First-principles data

crystal & space group & functional & result \\
\hline
RbMnPuCl6 & P-31c & r2SCAN+U & largest local spin moment inside an integration sphere 4.71 Bohr magnetons \\
LaPuPd2As2O2 & P4mm & r²SCAN & largest local spin moment inside an integration sphere 4.35 Bohr magnetons \\
B2 GdAl & - & r²SCAN & largest local spin moment inside an integration sphere 7.28 Bohr magnetons \\
mercury iridium oxide HgIr2O6 & C2/m & r²SCAN & largest local spin moment inside an integration sphere 0.64 Bohr magnetons \\
sodium neptunium oxide Na4NpO5 & I4/m & r2SCAN+U & largest local spin moment inside an integration sphere 1.02 Bohr magnetons \\
bismuth iron fluoride Bi2FeF11 & Ibam & r2SCAN+U & largest local spin moment inside an integration sphere 3.99 Bohr magnetons \\
sodium plutonium bromide Na3PuBr7 & Cm & r2SCAN+U & largest local spin moment inside an integration sphere 4.03 Bohr magnetons \\
URuSb2 & P4/nmm & r²SCAN & largest local spin moment inside an integration sphere 2.30 Bohr magnetons \\
intermetallic ScCoIn & Pnma & r²SCAN & largest local spin moment inside an integration sphere 1.39 Bohr magnetons; energy of the lowest competing magnetic order relative to the lowest altermagnetic order -56 meV per magnetic atom \\
chromium aluminium carbide MAX phase & - & r²SCAN & largest local spin moment inside an integration sphere 1.32 Bohr magnetons \\
intermetallic CePtBi & F-43m & r2SCAN+rVV10 & largest local spin moment inside an integration sphere 0.92 Bohr magnetons \\
intermetallic Y5Sc4Al4 & C2/m & r²SCAN & largest local spin moment inside an integration sphere 0.23 Bohr magnetons \\
intermetallic Ti6Pd5Pt & Immm & r²SCAN & largest local spin moment inside an integration sphere 0.64 Bohr magnetons; energy of the lowest competing magnetic order relative to the lowest altermagnetic order -19 meV per magnetic atom \\
intermetallic Ti4Au3Al2 & C2/m & r²SCAN & largest local spin moment inside an integration sphere 0.68 Bohr magnetons \\
BaMnGe2S6 & C2/c & r²SCAN & largest local spin moment inside an integration sphere 4.34 Bohr magnetons \\
Ti2Fe2Rh2InGa & P-4m2 & r²SCAN & largest local spin moment inside an integration sphere 2.55 Bohr magnetons; mean spin-splitting energy over the uppermost 1 eV of the occupied bands 0.110 eV; average spin splitting in the lowest 1 eV of unoccupied states 0.11 eV; highest degree of spin polarisation of an electric current 39 %; energy of the lowest competing magnetic order relative to the lowest altermagnetic order 37 meV per magnetic atom \\